Calculated properties

[rVV10] monoclinic C12H6S6 (C2/c): unit cell volume (Z = 4) = 1321 Å³
[LDA] tetragonal CdTe2Zn (P-4m2): conventional cell volume (4 atoms) = 121.3 Å³, volume per atom = 30.32 Å³
[r2SCAN] monoclinic F7K2Pb2Rb (C2/m): cell volume (Z = 2) = 505.0 Å³, volume per atom = 21.04 Å³
[r2SCAN] tetragonal CuMn4Ti5 (P4/mmm): volume of the conventional unit cell (10 atoms) = 133.2 Å³
[MS1] orthorhombic B3N4Sb (Amm2): volume of the unit cell (16 atoms) = 205.1 Å³
[PBE+D3(BJ)] monoclinic MoTe4W (Cm): volume of the conventional unit cell = 290.2 Å³, number of formula units Z = 2
[PBEsol] orthorhombic Si5Ta3 (Pmmm): unit cell volume (8 atoms) = 121.5 Å³
[r2SCAN] Chevrel-phase Mo6S8Y: unit cell volume (hexagonal axes) = 819.0 Å³, number of formula units Z = 3, volume per atom = 18.20 Å³